DFT results

With r²SCAN+rVV10, we obtain for TaOBr₂ (space group Pmmn) (temperature: 300) a κ_lat along the highest-conductivity axis (T = 300 K, r2SCAN+rVV10) of 12.8 W/m-K, an isotopically pure average lattice thermal conductivity at 300 K (r2SCAN, BTE) of 8.24 W/m-K, a four-phonon (4ph) share of scattering among the phonons responsible for heat transport at 300 K from the Peierls–Boltzmann equation in r2SCAN of 12.0 %, a cutoff MFP giving half of the total lattice thermal conductivity at 300 K by the BTE with the r2SCAN meta-GGA of 23.6 nm, a lattice thermal conductivity κ_a at 300 K from r2SCAN BTE calculations of 0.63 W/m-K and a b-axis lattice thermal conductivity at 300 K from the Boltzmann transport equation with r2SCAN of 12.83 W/m-K.